r2SCAN+rVV10 run on trigonal FeHfNS2 (space group P-3m1) finished: unit-cell volume = 646.0 Å³, number of atoms in the cell = 40
HISS run on monoclinic GaAl3N3P (space group Cm) finished: unit cell volume = 201.9 Å³, number of formula units Z = 2
DFT-PBEsol run on hexagonal YGa3 (space group P63/mmc) finished: unit cell volume = 149.8 Å³, number of formula units Z = 2
hybrid DFT (HSE06) run on hexagonal NbAg2 (space group P6/mmm) finished: unit cell volume = 51.35 Å³, number of formula units Z = 1
DFT-PBEsol run on orthorhombic Pb3CdTe4 (space group Imma) finished: cell volume V = 1022 Å³, number of atoms in the cell = 32
BLYP run on tetragonal LaOBr (space group P4/nmm) (remark: it relaxed far from the starting structure) finished: unit cell volume (Z = 2) = 228.9 Å³, volume per atom = 38.15 Å³
DFT-PBEsol run on TaFeNi2 (space group I4/mmm) finished: volume of the unit cell = 96.00 Å³, number of formula units Z = 2
DFT (r2SCAN) run on tetragonal Ti9Ga2Al (space group P4/mmm) finished: unit cell volume = 195.7 Å³, number of atoms in the cell = 12, volume per atom = 16.31 Å³
r2SCAN+U+rVV10 run on tetragonal Cs2MnI5 (space group P4/mmm) finished: volume of the unit cell = 363.0 Å³, number of atoms in the cell = 8, volume per atom = 45.37 Å³
DFT (r2SCAN) run on orthorhombic WRh2Zn2 (space group Cmmm) finished: unit-cell volume = 146.3 Å³, number of formula units Z = 2
SevenNet-0 (machine-learned potential) run on CoNi2Ag3Al6 (space group Pm) (remark: doubtful: it relaxed to a cell whose proportions differ from the given one's by over 8%) finished: unit cell volume (12 atoms) = 173.9 Å³
DFT (r2SCAN) run on monoclinic Ce2Ru3Ir3B4 (space group P2/m) finished: unit cell volume (Z = 1) = 159.8 Å³
PBEsol+D3 run on rhombohedral Sr2SbBr (space group R-3m) finished: volume of the unit cell (hexagonal axes, Z = 3) = 413.1 Å³
GFN1-xTB (tight binding) run on SnGe5 (space group I-4m2) finished: unit-cell volume = 306.1 Å³, number of formula units Z = 2
DFT-PBEsol run on Hf2Pb (space group I4/mmm) finished: unit cell volume (12 atoms) = 268.7 Å³
hybrid DFT (HSE06) run on murdochite-type Ni6MnO8 (space group Fm-3m) finished: unit cell volume (60 atoms) = 576.0 Å³
PET-OMAD-S (machine-learned potential) run on cubic Ti3Ge (space group Pm-3m) finished: cell volume (Z = 1) = 61.92 Å³
hybrid DFT (HSE06) run on tetragonal MgSiF6 (space group I4/m) finished: cell volume (16 atoms) = 194.4 Å³, volume per atom = 12.15 Å³
DFT (r2SCAN) run on YSc3Fe6Si2 (space group P3m1) finished: conventional cell volume = 180.4 Å³, number of formula units Z = 1, volume per atom = 15.03 Å³
Stillinger-Weber (force field) run on cubic HgTe (space group F-43m) finished: volume of the conventional unit cell = 269.6 Å³, number of atoms in the cell = 8
DFT (r2SCAN) run on tetragonal LiRhGe (space group P4/nmm) finished: unit cell volume (6 atoms) = 100.1 Å³
PBE0 run on orthorhombic CePt (space group Cmcm) finished: cell volume V = 197.0 Å³, number of formula units Z = 4, volume per atom = 24.63 Å³
DFT (r2SCAN) run on rhombohedral Pd6In (space group R-3) finished: cell volume (hexagonal axes) = 329.7 Å³, number of formula units Z = 3
DFT (r2SCAN) run on rhombohedral Ra3PaO6 (space group R-3) finished: volume of the conventional unit cell (hexagonal axes, Z = 6) = 1322 Å³
PET-OMat-S (machine-learned potential) run on LaCuCoGe2 (space group I-4m2) finished: volume of the unit cell = 178.9 Å³, number of atoms in the cell = 10
DFT (r2SCAN) run on GdIr2 (space group Fd-3m) finished: cell volume = 433.0 Å³, number of formula units Z = 8
DFT (r2SCAN) run on orthorhombic Pd3Au4Zn4 (space group Immm) finished: conventional cell volume (22 atoms) = 336.4 Å³
DFT-PBE run on alpha-Zr (space group P63/mmc) finished: unit cell volume = 47.43 Å³, number of atoms in the cell = 2
DFT-PBE run on tetragonal Ta3Os5 (space group P4/mmm) finished: unit cell volume (Z = 1) = 125.8 Å³, volume per atom = 15.73 Å³
PET-OMat-S (machine-learned potential) run on orthorhombic Nb2VN3 (space group Immm) finished: unit cell volume = 124.5 Å³, number of formula units Z = 2
DFT (r2SCAN) run on orthorhombic CsIO3 (space group Pmn21) finished: volume of the unit cell (10 atoms) = 204.7 Å³
DFT (LDA) run on tetragonal VAl4 (space group I4/m) finished: cell volume V = 145.0 Å³, number of atoms in the cell = 10